r2SCAN meta-GGA predicts that KAl5S8 (C2/m, No. 12) has an electrons per atom (filled shells, K 3p) of 6.0, a band centre from the valence band top (filled shells, K 3p) of -13.07 eV, an electrons per atom (filled shells, Al 3p) of 1.7, an electrons per atom (filled shells, S 3p) of 4.8 and a band centre from the valence band top (filled shells, S 3p) of -2.25 eV.
r²SCAN+rVV10 predicts that Bi3In3S8 (R-3m, No. 166) has a calculated band gap of 0.0 eV.
r²SCAN shifted to the HSE06 gap predicts that RePO5 (C2/c, No. 15) has a refractive index at 589 nm (nearly perpendicular to the ab plane) of 2.50, a refractive index at 589 nm (along b) of 3.54 and a refractive index at 589 nm (at 6° from a) of 4.52.
r²SCAN+U predicts that Rb3K3PuI8 (R-3m, No. 166) has a nearest neighbours (Pu–I) of 3.28 Å, a nearest neighbours (K–I) of 3.55 Å and a nearest neighbours (Rb–I) of 3.67 Å.
r²SCAN+rVV10 gives C20H12N6O2 (P2_1/c, No. 14) a calculated least direct gap of 2.48 eV.
r²SCAN+rVV10 gives C22H8F8I4 (P-1, No. 2) an energy above hull of 352 meV/atom, a cohesive energy of 5.08 eV/atom, a density of 2.68 g/cm³ and a formation energy with spin-orbit coupling of -0.286 eV/atom.
r2SCAN meta-GGA gives Na2SbO(OH)5 (P-1, No. 2) a calculated least direct gap of 4.26 eV and a calculated band gap with spin-orbit coupling of 4.13 eV.
r2SCAN meta-GGA predicts that Ta3Se4 (C2/m) has an energy of formation of -0.8 eV per atom.